DFT results

PBEsol predicts that the neutral point defect Ti$_\text{i}$ in spinel CdIn$_{2}$O$_{4}$ (Fd-3m, no. 227) (28-atom supercell, referenced to the pure elements) (remark: doubtful: a label or description may not fit the structure that was computed) has a defect formation enthalpy ΔH$_{f}$ of 0.39 eV. r2SCAN+U shifted to the HSE06 gap gives LiMnV(PO$_{4}$)$_{2}$F$_{2}$ (P1, no. 1) a refractive index extrapolated to infinite wavelength of 1.82, a high-frequency relative permittivity of 3.30, a refractive index at 589 nm of 1.87, a long-wavelength Δn of 0.238, a birefringence at a wavelength of 589 nm of 0.290 and a reciprocal dispersive power of 19. r2SCAN+rVV10 with HSE06 band edges predicts that rock-salt ThP (100)/cubic Ge (100), coincidence cell 4 (remark: this method failed a lab check: a barrier's change between two metals on one substrate) has an n-type barrier height of 0.845 eV and a p-type barrier height of -0.174 eV. r2SCAN+rVV10 gives tetragonal YSi$_{2}$ (001) deposited on cubic CdSe (100) (remark: this method failed a lab check: work of separation) a work of separation W$_{sep}$ of 1.09 J/m^2. r2SCAN+rVV10 predicts that La$_{2}$GeSe (Pmmn, no. 59) has an electric field gradient V$_{zz}$ at Ge of 2.67 ×10²¹ V/m², a (V$_{xx}$ − V$_{yy}$)/V$_{zz}$ at the Ge site of 0.05, a magnitude of e²qQ/h at the Ge site of 12.6 MHz, a frequency of the uppermost Ge NQR line of 2.11 MHz, an electric field gradient V$_{zz}$ at Se of 1.61 ×10²¹ V/m² and a (V$_{xx}$ − V$_{yy}$)/V$_{zz}$ at the Se site of 0.38. PET-OMat-S (machine-learned potential) gives BaCu$_{2}$O$_{2}$ (I4$_{1}$/amd, no. 141) an orientation-averaged phonon thermal conductivity at 300 K of 2.446 W/m·K, an in-plane (⊥ c) lattice thermal conductivity at 300 K of 2.735 W/m·K, a c-axis component of the lattice thermal conductivity tensor at 300 K of 1.868 W/m·K and a mean phonon thermal conductivity κ$_{ph}$ at 300 K, excluding phonon-isotope scattering of 2.459 W/m·K. HSE06 predicts that NaSrCd$_{2}$F$_{8}$ (Pmmm, no. 47) has a max abs(m) in F atomic spheres of 0.30 μ_B. r²SCAN gives xenotime-type HoAsO$_{4}$ an energy offset between the first and second valence bands of 0.02 eV. r²SCAN predicts that NaHoSiO4 (Pnma) has a volume per atom of 12.9 Å3/atom. r2SCAN with HSE06 band edges predicts that interstitial Lu in Lu2SiO5 (P21/c) (in the growth that favours it most) has a formation energy (charge +3, Fermi level at VBM) of -5.97 eV, a formation energy (charge +2, Fermi level at VBM) of -1.90 eV, a formation energy (charge +1, Fermi level at VBM) of 3.20 eV, a formation energy (charge 0, Fermi level at VBM) of 8.77 eV and a formation energy (charge -1, Fermi level at VBM) of 15.77 eV. r²SCAN gives Cu$_{2}$InGaTe$_{4}$ (I-42m, no. 121) a lowest optical phonon frequency at Γ (imaginary shown as negative) of 51.37 cm-1. r²SCAN gives Zr$_{2}$NiZn$_{16}$ (R3m, no. 160) an average QTAIM atomic volume of Zr of 16.6 Å³, an average QTAIM atomic volume of Ni of 14.1 Å³ and an average QTAIM atomic volume of Zn of 14.2 Å³.